DFT results

Within HSE06, Cu₂MgSiSSe₃ in #8 is found to have a cell volume V of 341.5 Å³ and a number of atoms in the cell of 16.
Within r²SCAN, Rb3In2Sb3 in Cmcm is found to have a unit-cell volume (32 atoms) of 1216 Å³.
Within rev-vdW-DF2, GaS in #165 is found to have a cell volume of 1273 Å³ and a number of atoms in the cell of 56.
YNi2Ge in Pnma was studied in GGA-PBE, where its volume of the conventional unit cell equals 255.2 Å³ and its number of atoms in the cell equals 16.
Al₃FeMn₂ in #123 was studied in PET-OMat-S (machine-learned potential), where its unit cell volume equals 75.17 Å³ and its number of atoms in the cell equals 6.
WV₄Ta in #216 was studied in TM, where its unit-cell volume equals 347.9 Å³, its number of atoms in the cell equals 24 and its volume per atom equals 14.50 Å³.
Within r²SCAN, InSm₂Ge₂ in #127 is found to have a unit cell volume (10 atoms) of 238.5 Å³.
NiTeO3 in Pnma was studied in r2SCANh, where its volume of the conventional unit cell (20 atoms) equals 231.6 Å³.
AlAg₂Ca₃ in #123 was studied in MACE-MPA-0 (machine-learned potential), where its unit-cell volume equals 154.4 Å³ and its number of atoms in the cell equals 6.
Cu₂Ba₂O₅ in #55 was studied in r²SCAN, where its unit cell volume (18 atoms) equals 250.4 Å³.
In₃YN₄ in #166 was studied in PET-OMAD-S+D3(BJ) (machine-learned potential), where its volume of the unit cell (hexagonal axes) equals 304.5 Å³, its number of formula units Z equals 3 and its volume per atom equals 12.69 Å³.
Within r2SCAN+rVV10, Rb₂TeSe₃ in #198 is found to have a unit cell volume of 838.6 Å³ and a number of atoms in the cell of 24.
Sn₂Sb₂Se₅ in #164 was studied in r²SCAN, where its volume of the conventional unit cell equals 250.9 Å³ and its number of formula units Z equals 1.
Within MACE-MPA-0 (machine-learned potential), Mn6Si3Ge in R3m is found to have a unit cell volume (hexagonal axes, 30 atoms) of 392.7 Å³.
α-SnO in #129 was studied in PBE+D3(BJ), where its unit cell volume equals 69.23 Å³, its number of formula units Z equals 2 and its volume per atom equals 17.31 Å³.
Within r2SCAN+rVV10, Pu₂YBr₆ in #12 is found to have a cell volume V of 557.3 Å³ and a number of atoms in the cell of 18.
chalcopyrite AlAgTe₂ was studied in optB88-vdW, where its conventional cell volume (Z = 4) equals 499.0 Å³.
Zr₂CAs in #160 was studied in HSE06, where its volume of the unit cell (hexagonal axes) equals 195.5 Å³ and its number of atoms in the cell equals 12.
Within GGA-PBEsol, Hf₂Si in #140 is found to have a volume of the conventional unit cell of 217.7 Å³ and a number of formula units Z of 4.
Within LAK, Pb2SSe in Pmmm is found to have a conventional cell volume (16 atoms) of 475.5 Å³.
CuRb₂F₄ in #64 was studied in r²SCAN, where its unit cell volume (Z = 4) equals 477.7 Å³ and its volume per atom equals 17.06 Å³.
tetragonal MnN was studied in GGA-PBEsol, where its volume of the unit cell equals 34.03 Å³ and its number of formula units Z equals 2.
Within GGA-PBEsol, rock-salt VN is found to have a unit-cell volume of 68.31 Å³, a number of formula units Z of 4 and a volume per atom of 8.539 Å³.
zinc-blende BeSe in #216 was studied in GFN1-xTB (tight binding), where its conventional cell volume (8 atoms) equals 136.1 Å³ and its volume per atom equals 17.01 Å³.